Simulation summary

formula	space group	system	functional	remark	result
HgBeSe2	Pna2_1, orthorhombic	La at the Hg position (La_Hg), in the growth environment that most promotes this defect	r2SCAN with HSE06 band edges	-	formation energy with Fermi level at valence band top (charge +1) 0.48 eV; formation energy with Fermi level at valence band top (charge -1) 4.03 eV
Sr6Al7O16F	I-42d, tetragonal	N at the O position (N_O), 16e position (0.04, 0.2, 0.73), grown under conditions most conducive to this defect	r2SCAN with HSE06 band edges	-	formation energy with Fermi level at valence band top (charge 0) 2.21 eV; formation energy with Fermi level at valence band top (charge -1) 4.97 eV
AgZn2InTe4	I-42m	N on Te's site, in the growth that favours it most	r2SCAN+rVV10 with HSE06 band edges	-	formation energy with Fermi level at valence band top (charge 0) 3.46 eV; formation energy with Fermi level at valence band top (charge -1) 3.51 eV
AgCu2SbS4	I-42m, tetragonal	S self-interstitial (S_i), in the growth environment that most promotes this defect	r2SCAN with HSE06 band edges	further charges may be stable	formation energy with Fermi level at valence band top (charge 0) 1.57 eV; formation energy with Fermi level at valence band top (charge -2) 3.60 eV
alpha-TiNI	Pmmn	N vacancy, in equilibrium with the phases into which the crystal would decompose	r2SCAN+rVV10 with HSE06 band edges	further charges may be stable	formation energy with Fermi level at valence band top (charge +3) 0.93 eV; formation energy with Fermi level at valence band top (charge +1) 1.60 eV; formation energy with Fermi level at valence band top (charge 0) 2.14 eV
CuAu-ordered GaAlN2	-	N vacancy defect (Vac_N), in the growth environment that most promotes this defect	r2SCAN with HSE06 band edges	-	formation energy with Fermi level at valence band top (charge +3) -0.72 eV; formation energy with Fermi level at valence band top (charge +2) -0.29 eV; formation energy with Fermi level at valence band top (charge +1) 0.34 eV; formation energy with Fermi level at valence band top (charge 0) 3.84 eV; formation energy with Fermi level at valence band top (charge -1) 7.92 eV; formation energy with Fermi level at valence band top (charge -2) 12.49 eV
Sr2AlGeP	P2_1/m, monoclinic	O at the P position (O_P), in the growth environment that most promotes this defect	r2SCAN+rVV10 with HSE06 band edges	-	formation energy with Fermi level at valence band top (charge +1) 0.12 eV; formation energy with Fermi level at valence band top (charge 0) 0.79 eV
Sn(SO3)2	P2_1/c, monoclinic	Sn self-interstitial (Sn_i), in the growth environment that most promotes this defect	r2SCAN with HSE06 band edges	further charges may be stable	formation energy with Fermi level at valence band top (charge +1) 2.15 eV; formation energy with Fermi level at valence band top (charge 0) 3.71 eV